Crystal	Space group	Case	experimental value	Method	Vacuum work function [eV]
CsSc2S3	P-3m1	(0001) surface	-	DFT-PBEsol	1.76
TmRh₃C(110) surface	Pm3̄m, #221	a half layer of Rh termination above TmRhC	-	DFT-r2SCAN	3.85
Th₂NiB₁₀(201) surface	Pbam, #55	2 B termination above B	-	DFT-r2SCAN	3.71
Cr2TeO6	P42/mnm	(001) surface, 13.7 Å film	-	DFT-PBEsol	6.52
EuCu2Sn2	C2/m	(100) surface, ending in half a plane of Eu over Sn	-	DFT-r2SCAN	2.79
PtAu₄Ag(110) surface	Cmc2₁, #36	8.4 Å thick	-	DFT-r2SCAN	5.03
57R-SiC	R3m	(01-12) surface, ending in SiC (out of Si4C4) over half a plane of Si4C4, half a plane of Si4C4, Si2C2 (out of Si3C3), Si4C3 (out of Si4C4) and Si4C4	SiC (hexagonal (listed as wurtzite), P63mc): work function 4.4 eV	DFT-r2SCAN	4.81
LaPtGe₃(100) surface	I4mm, #107	6.7 Å thick	-	r²SCAN+SOC	4.01
ScTiCo₂	-	thin (110)-oriented layer, thickness ≈ 8 Å, Lu substituted for the outermost Sc	-	DFT-PBEsol	3.76
MgFe₁₀V₆O₂₄(001) surface	C2/m, #12	-	-	DFT-r2SCAN	4.71
HfTiSi(010) surface	Pnma, #62	3.6 Å thick	-	DFT-PBEsol	3.56
SrCaN(0001) surface	R3̄m, #166	-	-	r²SCAN+rVV10	3.44
YRu₄B₄(001) surface	I4₁/acd, #142	2 B termination above 2 Ru	-	DFT-r2SCAN	5.02
Co₅B₁₆(100) surface	Pmma, #51	B termination above Co	-	DFT-r2SCAN	4.72
TiCoGe(0001) surface	P6̄2m, #189	Co₃Ge₂ termination above Ti₃Ge	-	DFT-r2SCAN	4.77
ScHfGe₄(100) surface	Amm2, #38	-	-	DFT-r2SCAN	4.47